Simulation summary

VCr₂Ge (space group P4₂/mmc, #131); r2SCAN; interband ε2 (3 eV) 22; interband ε2 (5 eV) 9.6
HgInGa₃As₄S (space group R3m, #160); r²SCAN+rVV10; shear modulus 34 GPa; Young's modulus 88 GPa